When TaTe2 (space group P-6m2) is calculated with r2SCAN+rVV10, the total spin magnetic moment with spin-orbit coupling is 0.55 μB per formula unit.
When Ti$_{2}$TaPt$_{3}$ (space group Imma, no. 74) is calculated with r²SCAN, the total spin magnetic moment with spin-orbit coupling is 1.17 μB per formula unit.